Simulation summary

[r2SCAN] Cs₂SiH₆ (Fm-3m): single-crystal elastic constant C44 = 9.09 GPa, Poisson's ratio (Voigt–Reuss–Hill average) = 0.291, longitudinal wave velocity of the polycrystalline aggregate = 3.037 km s⁻¹, transverse sound velocity v_t of the polycrystalline aggregate = 1.648 km s⁻¹, elastic-constant Debye temperature T_D = 212.0 K
[r²SCAN+rVV10] niobium oxytrifluoride (NbOF₃) (P-1): computed smallest direct gap = 4.42 eV
[N12] NaAgV2O4F4 (P2/c), neutral Cu interstitial, 48-atom cell: total spin magnetic moment of the cell = 1 μ_B, largest local spin magnetic moment μ_spin = 0.474 μ_B
[PBEsol] 10H-zinc sulfide, -2.4% (0001) biaxial strain, out-of-plane dimension fixed: lowest zone-centre optic mode frequency (negative when imaginary) = 26.46 cm^-1, mean clamped-ion dielectric constant = 6.091, static refractive index n(0) averaged over directions = 2.468, refractive index difference n_e − n_o = 0.033 [experiment: unstrained ZnS (phase not stated): electronic permittivity 5.13 (square of refractive index), refractive index 2.35 (nominal, over 0.4-20 um); unstrained ZnS (wurtzite, P63mc): size of the birefringence 0.004 (single crystal, at 1400 nm)]
[HSE06 + SOC] stannite SnHgCu₂Se₄: maximum hole effective mass over all directions = 0.70 m_0, m_h* (DOS) = 0.88 m_0, valence band effective density of states N_v at 300 K = 2.1e+19 cm^-3
[r²SCAN+rVV10] P63/mmc Ru(0001) on P-3m1 Ba3MgNb2O9(11-20): smallest cross-interface atomic separation = 2.04 Å, interfacial dipole energy = 1.66 eV
[r2SCAN] Sn₄AgCo₂ (R-3m): K_0 = 96 GPa
[r2SCAN] magnesium zirconate (MgZrO₃) (R3c): specific heat c_v at 298 K = 0.579 J g⁻¹ K⁻¹
[G₀W₀@HSE06] AgNaF₂ (P6₃/mmc): smallest direct quasiparticle gap from G0W0 on top of HSE06 = 5.72 eV, E_g^dir − E_g (HSE06+G0W0) = 0.39 eV
[r2SCAN] FeCrAs₂ (Pnnm): mean atoms-in-molecules (AIM) basin volume for Cr = 10.8 Å³, mean atoms-in-molecules (AIM) basin volume for Fe = 11.4 Å³, mean atoms-in-molecules (AIM) basin volume for As = 21.1 Å³
[r2SCAN] SnCuTi (I4/mmm): N(E_F) with SOC = 0.40 per eV per atom
[r²SCAN+rVV10 shifted to the HSE06 gap] Ga3HfBr7 (Cm): refractive index at 589 nm for light polarized almost perpendicular to the bc plane = 2.28, index of refraction along b at a wavelength of 589 nm = 2.35, refractive index at 589 nm at 4° to the c axis = 2.40
[r²SCAN + SOC] KSn2(PO4)3 (R-3), electrons: maximum S²σ/τ at 300 K = 3.0 ×10¹⁰ W/(m K² s), maximum S²σ/τ at 600 K = 8.3 ×10¹⁰ W/(m K² s), maximum S²σ/τ at 900 K = 15 ×10¹⁰ W/(m K² s)
[r2SCAN] TiMo7 (R-3m): Drude plasma frequency = 6.19 eV, v_F,rms = 7.20 ×10⁵ m/s, ρ·λ = 10.0 ×10⁻¹⁶ Ω m², ħω_p,min = 6.08 eV, ħω_p (max) = 6.40 eV, ρ × λ (best axis) = 9.37 ×10⁻¹⁶ Ω m²
[rev-vdW-DF2] SnSb₂Te₄ (R-3m): net spin moment = 0.00 Bohr magnetons per atom
[r2SCAN] GaPdO₂ (P6₃/mmc): minimum gallium–oxygen bond distance d_min = 1.97 Å, minimum palladium–oxygen bond distance d_min = 2.02 Å